Computed values

* zinc monoarsenide (ZnAs) (Imm2, No. 44): r2SCAN energy above hull 88 meV/atom, cohesive energy 2.30 eV/atom, states at Fermi level 0.25 per eV per atom, unenhanced Sommerfeld coefficient 1.20 mJ/(mol K²), density 5.72 g/cm³
* Cs5As2Br12 (R-3m, No. 166): r2SCAN+rVV10 vibrational entropy (50 K) 230 J/(mol K), vibrational entropy (100 K) 479 J/(mol K), vibrational entropy (200 K) 781 J/(mol K), vibrational entropy (298 K) 965 J/(mol K), vibrational entropy (600 K) 1292 J/(mol K), vibrational entropy (1000 K) 1535 J/(mol K)
* NbNiZn (P63/mmc): r2SCAN energy above hull 23 meV/atom, cohesive energy 4.41 eV/atom, states at Fermi level 0.32 per eV per atom, unenhanced Sommerfeld coefficient 2.31 mJ/(mol K²), density 8.77 g/cm³
* Sc2NbB6 (scandium niobium boride) (P6/mmm, No. 191): PBEsol lowest optical phonon at the zone centre (negative if imaginary) 277.9 cm⁻¹, mean linear thermal expansion coefficient at 300 K 5.126 10⁻⁶/K, mean Grüneisen parameter at 300 K 1.329, heat capacity at constant pressure at 300 K 140.22 J/(mol K), entropy at 298.15 K 94.59 J/(mol K)
* intermetallic CoNi3Be4 (Cmmm, No. 65), double counting: fixed, bands: r2scan, kelvin: 600: r2SCAN+DMFT at 600 K with a fixed double counting magnetic ions' share of the states at the poorer edge of the gap by DMFT, taken as 0 if there is no gap or a wide band sets it 0.00 %, electronic heat capacity coefficient by DMFT 3.2 mJ/(mol K²)
* CuMg2InS4 (copper magnesium indium sulfide) (I-42m, No. 121): r2SCAN vibrational entropy (50 K) 26.4 J/(mol K), vibrational entropy (100 K) 76.0 J/(mol K), vibrational entropy (200 K) 166.4 J/(mol K), vibrational entropy (298 K) 233.6 J/(mol K), vibrational entropy (600 K) 365.6 J/(mol K), vibrational entropy (1000 K) 465.6 J/(mol K)
* intermetallic NiZn7 (Fm-3m, No. 225), -3.6% biaxial strain in the (111) plane: PBEsol+DMFT electronic heat capacity coefficient γ 5.352 mJ/(mol K²)
* Li2HgPb5 (Cmcm): r2SCAN energy above hull 39 meV/atom, cohesive energy 2.35 eV/atom, states at Fermi level 0.39 per eV per atom, unenhanced Sommerfeld coefficient 7.44 mJ/(mol K²), density 9.85 g/cm³, formation energy with spin-orbit coupling -0.151 eV/atom
* TiCu8 (I4/mmm), (100) surface, 7.7 Å film: PBEsol+DMFT electronic heat capacity coefficient γ 17.046 mJ/(mol K²)
* hexagonal Laves phase Ir2Mg: r2SCAN energy above hull 16 meV/atom, cohesive energy 5.64 eV/atom, states at Fermi level 0.73 per eV per atom, unenhanced Sommerfeld coefficient 5.13 mJ/(mol K²), density 14 g/cm³, formation energy with spin-orbit coupling -0.328 eV/atom
* barium tungstate (BaWO4) (I41/amd, No. 141): PBEsol lowest optical phonon at the zone centre (negative if imaginary) 56.99 cm⁻¹, mean Grüneisen parameter at 300 K 0.446, heat capacity at constant pressure at 300 K 117.54 J/(mol K), entropy at 298.15 K 164.88 J/(mol K) [measured: BaWO4 (I41/a): heat capacity = 133.8 J/(mol K) (298 K), standard entropy = 154.1 J/(mol K) (298 K)]
* intermetallic WFeRu6 (P4/mmm, No. 123), +1.12% shear strain between [001] and [110]: PBEsol+DMFT (remark: not the ground state) electronic heat capacity coefficient γ 39.168 mJ/(mol K²)